Computed values

tetragonal Ti2Ni4CdGa (space group P4/mmm) was studied in MS1, where its volume of the conventional unit cell (8 atoms) equals 105.4 Å³.
Within r2SCAN, monoclinic Y2Zr3Ru2 (space group C2/c) is found to have a unit cell volume (Z = 4) of 649.3 Å³.
Within r2SCAN+rVV10, monoclinic TiWO4 (space group P2_1/c) is found to have a volume of the conventional unit cell (Z = 4) of 258.7 Å³.
Within PBEsol, trigonal AlSc2N3 (space group P-3m1) is found to have a conventional cell volume (6 atoms) of 61.22 Å³.
Within PBEsol, tetragonal MoCo4 (space group I4/m) is found to have a cell volume V (Z = 2) of 110.8 Å³ and a volume per atom of 11.08 Å³.
monoclinic TaVSi6C8 (space group Pm) was studied in r2SCAN, where its unit cell volume equals 175.7 Å³ and its number of formula units Z equals 1.
monoclinic Rb2In2As2O (space group C2/m) was studied in optB88-vdW, where its unit-cell volume (Z = 2) equals 395.3 Å³.
Within PBEsol, tetragonal Ir8CuAg (space group P4/m) is found to have a unit-cell volume (Z = 1) of 140.2 Å³.
Within SevenNet-0 (machine-learned potential), TaPtSi (space group Pnma) is found to have a cell volume V (Z = 4) of 185.0 Å³.
Y2Cr3Sn5 (space group Pmma) was studied in r2SCAN, where its unit cell volume (80 atoms) equals 1801 Å³.
tetragonal Ti2Pt9Ga (space group P4/mmm) was studied in r2SCAN, where its cell volume equals 180.2 Å³ and its number of atoms in the cell equals 12.
Within PBEsol, Cu8Ga (space group I4/mmm) is found to have a unit cell volume of 209.3 Å³, a number of formula units Z of 2 and a volume per atom of 11.63 Å³.
tetragonal WCu8 (space group I4/mmm) was studied in PET-OMat-S (machine-learned potential), where its volume of the conventional unit cell equals 224.4 Å³, its number of formula units Z equals 2 and its volume per atom equals 12.47 Å³.
Within MACE-MPA-0 (machine-learned potential), BaSrHf2O6 (space group Cmmm) is found to have a volume of the conventional unit cell of 289.9 Å³, a number of formula units Z of 2 and a volume per atom of 14.49 Å³.
monoclinic Y3Ta2NbO12 (space group C2/c) was studied in r2SCAN, where its cell volume V (Z = 4) equals 883.4 Å³ and its volume per atom equals 12.27 Å³.
monoclinic C10H8N2Se2 (space group P2_1/c) was studied in rVV10, where its unit cell volume equals 487.3 Å³, its number of atoms in the cell equals 44 and its volume per atom equals 11.07 Å³.
Within r2SCAN, tetragonal VPd12Al3 (space group P4/mmm) is found to have a volume of the conventional unit cell (Z = 1) of 232.0 Å³ and a volume per atom of 14.50 Å³.
hexagonal Mo3N (space group P6_322) was studied in PBEsol, where its volume of the conventional unit cell equals 103.2 Å³ and its number of formula units Z equals 2.
Within SevenNet-l3i5 (machine-learned potential), tetragonal Ba2HfO4 (space group I4/mmm) is found to have a unit cell volume (14 atoms) of 239.7 Å³.
calcite-type cadmium(II) carbonate was studied in LDA, where its unit cell volume (hexagonal axes) equals 334.1 Å³ and its number of formula units Z equals 6.
Within PBEsol, ErPtP (space group F-43m) is found to have a unit cell volume (Z = 4) of 238.6 Å³.
Within PET-MAD-S 1.6+D3(BJ) (machine-learned potential), tetragonal YSc2InN4 (space group I-4m2) is found to have a unit-cell volume (Z = 2) of 198.7 Å³ and a volume per atom of 12.42 Å³.
tetragonal La2FeAlO6 (space group I4/m) was studied in SevenNet-0 (machine-learned potential) (remark: not the ground state), where its unit cell volume equals 235.2 Å³ and its number of formula units Z equals 2.
Within r2SCAN+rVV10, rhombohedral Pb4ZnS2Te3 (space group R3m) is found to have a cell volume V (hexagonal axes) of 1094 Å³ and a number of atoms in the cell of 30.
Within PBE, tetragonal PdIrF8 (space group P42_12) is found to have a volume of the conventional unit cell (Z = 2) of 422.0 Å³.
Within BLYP+D3(BJ), tetragonal MgHg4Te5 (space group I-4m2) is found to have a volume of the conventional unit cell of 676.1 Å³ and a number of atoms in the cell of 20.
rhombohedral GeHfO3 (space group R3m) was studied in HSE06, where its unit cell volume (hexagonal axes, Z = 3) equals 211.8 Å³.
SrAg6Si2 (space group P4/mmm) was studied in SCAN+rVV10, where its unit cell volume (9 atoms) equals 166.2 Å³ and its volume per atom equals 18.46 Å³.
orthorhombic WCrO6 (space group Imma) was studied in vdW-DF-cx, where its volume of the unit cell (Z = 4) equals 456.6 Å³.
Within r2SCAN, KSrNbMoO6 (space group Fddd) is found to have a cell volume V (Z = 16) of 2029 Å³.
Ca3Fe4Ga4 (space group I-43m) was studied in PBE, where its cell volume (22 atoms) equals 424.2 Å³.
Within r2SCAN+U, cubic TlCu3O2 (space group F-43m) is found to have a unit cell volume (Z = 16) of 1745 Å³.